Calculated properties

| crystal | symmetry | method | result |
|---|---|---|---|
| O12Rh2Se4Sr | P2/m | r2SCAN | rms displacement along one axis at 0 K (Sr) 0.042 Å; rms displacement along one axis at 0 K (Rh) 0.032 Å; rms displacement along one axis at 0 K (Se) 0.037 Å; rms displacement along one axis at 0 K (O) 0.060 Å |
| RbAgO | I4/mmm | r2SCAN | rms displacement along one axis at 0 K (Rb) 0.052 Å; rms displacement along one axis at 0 K (Ag) 0.046 Å; rms displacement along one axis at 0 K (O) 0.065 Å |